strontium chlorite (space group Ccce) by DFT-r2SCAN -> unit cell volume (Z = 4) 452.2 Å³, volume per atom 16.15 Å³
Ta5Te4 (space group I4/m) by DFT-PBEsol -> unit cell volume 378.5 Å³, number of formula units Z 2, volume per atom 21.03 Å³
ordered SnTe0.5S1.5 (space group R-3m) by DFT-r2SCAN -> unit cell volume (hexagonal axes, 36 atoms) 947.9 Å³, volume per atom 26.33 Å³
Gd(OH)2Br (space group P21/m) by r2SCAN+rVV10 -> unit cell volume (Z = 2) 151.9 Å³
LiNi3Cu3Sn (space group Amm2) by AM05 -> unit cell volume (16 atoms) 194.0 Å³
CoRh7 (space group Fm-3m) by DFT-HSE06 (remark: not the ground state) -> unit cell volume 430.6 Å³, number of formula units Z 4
CaHfN2 (space group R-3m) by vdW-DF -> unit cell volume (hexagonal axes, Z = 3) 162.4 Å³
ZrSeS (space group P-4m2) by PET-MAD-S 1.6 (machine-learned potential) -> unit cell volume 605.8 Å³, number of formula units Z 8
Mn2Fe3Pd3 (space group P-4m2) by DFT-r2SCAN -> unit cell volume 112.0 Å³, number of formula units Z 1
Cu4Zn2SiGeS4Te4 (space group Amm2) by DFT-r2SCAN -> unit cell volume 715.0 Å³, number of formula units Z 2, volume per atom 22.34 Å³
rock-salt indium monoselenide (space group Fm-3m) by DFT-PBEsol -> unit cell volume (8 atoms) 195.5 Å³
lanthanum oxyiodide (space group P4/nmm) by DFT-PBEsol -> unit cell volume 155.5 Å³, number of formula units Z 2, volume per atom 25.92 Å³
Sc2Zn5Al (space group Amm2) by DFT-r2SCAN -> unit cell volume (16 atoms) 260.5 Å³, volume per atom 16.28 Å³
Cu4P6N12O (space group I-43m) by MACE-MPA-0 (machine-learned potential) -> unit cell volume 514.8 Å³, number of atoms in the cell 46
WSi (space group P4/nmm) by r2SCAN+SOC -> unit cell volume (4 atoms) 55.96 Å³
WRu (space group Imma) by DFT-r2SCAN -> unit cell volume 121.1 Å³, number of formula units Z 4, volume per atom 15.13 Å³